DFT results

tetragonal Zr2Rh5ZnB2 [P4/mbm, No. 127] by DFT-r2SCAN => unit cell volume (20 atoms) 268.0 Å³
Ti5Al2C3 MAX phase by PET-OMAD-S (machine-learned potential) => unit-cell volume (hexagonal axes) 387.1 Å³, number of formula units Z 3
monoclinic K3Rb3H4Cl2 [C2, No. 5] by DFT-PBEsol => conventional cell volume 660.3 Å³, number of formula units Z 2
Sr2CaN2 [I4/mmm] by PW91 => volume of the conventional unit cell (Z = 2) 224.8 Å³
O1-NiO2 [P-3m1, No. 164] by r²SCAN+U => unit cell volume 30.81 Å³, number of atoms in the cell 3
tetragonal AgCuIn4 [I422, No. 97] by DFT-r2SCAN => conventional cell volume (Z = 2) 251.3 Å³
tetragonal ordered SrIn2.5Ga1.5 [P-4m2, No. 115] by DFT-r2SCAN => unit cell volume (10 atoms) 260.1 Å³
orthorhombic Zr3Ti3In2C2 [Pmmm, No. 47] by DFT (LDA) => volume of the conventional unit cell 163.0 Å³, number of formula units Z 1, volume per atom 16.30 Å³
tetragonal CaAg6Si2 [P4/mmm, No. 123] by DFT-r2SCAN => unit cell volume (9 atoms) 165.0 Å³
rhombohedral Li2SnMoO6 [R-3, No. 148] by PBEsol+U => conventional cell volume (hexagonal axes) 320.9 Å³, number of formula units Z 3
TaGeSb [P4/nmm] by DFT-r2SCAN => unit cell volume (Z = 2) 114.4 Å³
tetragonal IrSe2 [P42/mnm, No. 136] by SCAN => conventional cell volume 121.5 Å³, number of formula units Z 2